## Ag2Pd9V in P4/mmm, No. 123
DFT (r2SCAN) results
net magnetic moment: 0.00 μB per formula unit

## B2Fe4MnP in I4/mcm, No. 140
DFT (PBE) results
net magnetic moment: 8.50 μB per formula unit

## Cu2CdP8 in P21/c
r2SCAN+rVV10 results
net magnetic moment: 0.00 μB per formula unit

## gadolinia in R-3c, No. 167
DFT (r2SCAN) results
net magnetic moment: 0.00 μB per formula unit

## Mn3TaZr2 in P4/mmm, No. 123
DFT (PBEsol) results
remark: doubtful; another spin order may be lower
net magnetic moment: 0.78 μB per formula unit

## SnIrCl5 in P21
DFT (r2SCAN) results
net magnetic moment: 0.00 μB per formula unit

## Bi2NiTi4 in I4/mcm, No. 140
DFT (r2SCAN) results
net magnetic moment: 0.00 μB per formula unit

## N4SnZr2 in Fd-3m, No. 227
r2SCAN+rVV10 results
net magnetic moment: 0.00 μB per formula unit